Simulation summary

MoRu<sub>5</sub> [Amm2, orthorhombic], W incorporated on the Mo sublattice, substituted fraction x = 1/6 | r2SCAN | substitutional energy: 0.03 eV
RbNaBr<sub>2</sub> [R-3m, rhombohedral] | PBEsol | lowest zone-centre optic mode frequency (negative when imaginary): 68.70 cm⁻¹ | mean high-frequency relative permittivity: 2.783 | long-wavelength refractive index n<sub>∞</sub> averaged over polarisation directions: 1.668 | optical birefringence (extraordinary minus ordinary): 0.014
Ni2W(CN)8 [I4/mcm, No. 140], hole transport | r²SCAN+SOC (remark: The undoped crystal's own electrons and holes change the coefficient by 10 μV/K or more up to 10¹⁸ per cm³ at 900 K, and the second set's often at heavier doping and lower temperature too. Those values hang on the gap, and on giving electrons and holes the same relaxation time. r2SCAN usually makes a gap too narrow) | S at carrier concentration 1e+18 cm⁻³ and T = 600 K: 628 uV/K | S at carrier concentration 1e+19 cm⁻³ and T = 600 K: 429 uV/K | S at carrier concentration 1e+20 cm⁻³ and T = 600 K: 233 uV/K
Sr<sub>2</sub>VO<sub>4</sub>F [P2<sub>1</sub>/c, monoclinic] | r2SCAN | formation energy per atom: -3.31 eV atom⁻¹
Mg<sub>2</sub>Ir<sub>2</sub>Zn<sub>3</sub> [C2/m, monoclinic] | r2SCAN | ε<sub>2</sub> at 3 eV excluding the intraband (Drude) term: 9.8 | ε<sub>2</sub> at 5 eV excluding the intraband (Drude) term: 6.8
HfNbSe2Te2 [P-3m1] | rVV10 | lowest zone-centre optic mode frequency (negative when imaginary): 22.84 cm⁻¹
Sr<sub>2</sub>ZnO<sub>3</sub> [Pnma, orthorhombic] | r2SCAN | bandgap pressure coefficient α<sub>P</sub>: 56.0 meV/GPa | calculated band gap volume deformation potential: -5.38 eV | calculated direct-gap volume deformation potential a<sub>V</sub>: -5.38 eV | modulus of hydrostatic compression: 96.1 GPa
BaAg2S2 [I41/amd] | r²SCAN+SOC | valence-band spin splitting: 0.00 meV | α (VB spin splitting): 0.00 eV Å | spin-orbit-induced spin splitting in the conduction band: 0.00 meV | CB spin-splitting coefficient α: 0.00 eV Å